Ba2GaTaO6 [R-3m]
functional: HSE06
computed smallest direct band-gap energy E_g,dir: 4.24 eV

defect chalcopyrite HgAl2Se4 [I-4]
functional: HSE06
computed smallest direct band-gap energy E_g,dir: 2.42 eV
density: 5.17 g/cc
decomposition energy (negative if stable): -24 meV atom⁻¹
measured: HgAl2Se4 (spinel, Fd-3m): density 6.06 g/cm³ (metastable high-pressure phase, X-ray density)